Simulation summary

DFT-PBEsol gives MgC2 (P42/mnm) a conventional cell volume of 75.42 Å³ and a number of atoms in the cell of 6.

DFT-r2SCAN predicts that IrO2 (Pa-3) has a volume of the unit cell of 116.5 Å³, a number of formula units Z of 4 and a volume per atom of 9.710 Å³.

SCAN predicts that PbCsI2Br perovskite (P4/mmm) has a unit cell volume of 236.1 Å³, a number of atoms in the cell of 5 and a volume per atom of 47.22 Å³.

mBEEF gives Bi2Zn (P-3m1) a volume of the conventional unit cell (3 atoms) of 81.58 Å³ and a volume per atom of 27.19 Å³.

DFT-PBEsol predicts that TiZr7Si8 (Cm) has a unit cell volume of 543.9 Å³, a number of atoms in the cell of 32 and a volume per atom of 17.00 Å³.

rev-vdW-DF2 predicts that α-platinic oxide (P-3m1) has a unit-cell volume (Z = 1) of 35.09 Å³ and a volume per atom of 11.70 Å³.

DFT-PBEsol predicts that TiSe (titanium(II) selenide) (P-6m2) has a cell volume of 32.99 Å³ and a number of formula units Z of 1.

DFT-PBEsol predicts that Nb2Ni (I4/mcm) has a conventional cell volume of 182.9 Å³ and a number of atoms in the cell of 12.

DFT-r2SCAN predicts that LiTmO2 (lithium thulium oxide) (Pnma) has a volume of the conventional unit cell of 187.8 Å³ and a number of formula units Z of 4.

DFT-HSE06 predicts that SnZn4AuCuLa2Ge (Amm2) has a cell volume of 413.9 Å³, a number of formula units Z of 2 and a volume per atom of 20.70 Å³.

DFT-r2SCAN predicts that Cu2Ni9Y (P4/mbm) has a unit-cell volume (Z = 2) of 292.6 Å³.

DFT-r2SCAN gives Ni2PtIrSi4 (Pm) a conventional cell volume (8 atoms) of 107.4 Å³.